| Crystal | Symmetry | Functional | Remark | Result |
|---|---|---|---|---|
| RhCuTi$_{2}$ | P4/mmm | PET-OMat-S (machine-learned potential) | - | conventional cell volume 58.91 Å³; number of formula units Z 1 |
| Ta$_{2}$Ag$_{9}$Ni | P4/mmm | HISS | doubtful | volume of the unit cell 211.4 Å³; number of formula units Z 1 |
| GaAl$_{4}$As$_{5}$ | I$\bar{4}$ | GFN1-xTB (tight binding) | - | cell volume V 442.7 Å³; number of formula units Z 2 |
| CdMg$_{2}$O$_{3}$ | R3 | DFT (r2SCAN) | - | volume of the conventional unit cell (hexagonal axes, Z = 6) 477.2 Å³; volume per atom 13.26 Å³ |
| CoRhPtNi | Pmmm | SevenNet-0 (machine-learned potential) | - | volume of the conventional unit cell 52.10 Å³; number of formula units Z 1; volume per atom 13.03 Å³ |
| Al$_{3}$InSnO$_{8}$ | Cm | DFT (r2SCAN) | - | cell volume V 301.7 Å³; number of formula units Z 2 |
| Rb$_{2}$CdSnCl$_{6}$ | R$\bar{3}$ | SevenNet-l3i5 (machine-learned potential) | - | volume of the conventional unit cell (hexagonal axes, 30 atoms) 941.0 Å³ |
| Ti$_{2}$Si$_{3}$C$_{3}$Sn$_{2}$ | R3m | DFT (LDA) | - | volume of the conventional unit cell (hexagonal axes, Z = 3) 448.2 Å³ |
| Rb$_{2}$MgCdAs$_{2}$ | P$\bar{4}$m2 | DFT (r2SCAN) | - | unit-cell volume 174.5 Å³; number of formula units Z 1 |
| G-phase Mg$_{6}$Ni$_{16}$Ge$_{7}$ | - | DFT (r2SCAN) | - | unit cell volume (116 atoms) 1495 Å³ |
| Na$_{2}$InAlS$_{4}$ | I$\bar{4}$ | DFT (LDA) | - | unit cell volume (16 atoms) 372.1 Å³ |
| Sn2Si3C4Ge | R3m | PET-OMAD-S (machine-learned potential) | - | conventional cell volume (hexagonal axes) 431.5 Å³; number of atoms in the cell 30 |
| PbGe$_{3}$Se$_{2}$Te$_{2}$ | Cm | DFT (r2SCAN) | - | conventional cell volume 445.2 Å³; number of formula units Z 2 |
| CuAu-ordered Ga$_{2}$PAs | - | rev-vdW-DF2 | - | cell volume V 88.61 Å³; number of formula units Z 1 |
| TlZnF$_{3}$ | P6$_{3}$/mmc | DFT (r2SCAN) | - | conventional cell volume (30 atoms) 435.3 Å³ |
| SrB$_{2}$O$_{3}$(OH)$_{2}$ | P2$_{1}$/c | optB86b-vdW | - | unit-cell volume 353.6 Å³; number of formula units Z 4 |